Calculated properties

## HgInAsSe (Cm)
r²SCAN results
unit-cell volume (8 atoms): 232.1 Å³

## CdAl2Te4 (R-3m)
HSE06+D3 results
unit-cell volume (hexagonal axes): 630.2 Å³
number of formula units Z: 3